DFT results

formula, symmetry, system, theory, surface energy γ [J/m²]
YPdAu2, P4/mmm, (211) slab, r²SCAN, 0.94
TlPb7, Fm-3m, (311) slab, r²SCAN, 0.33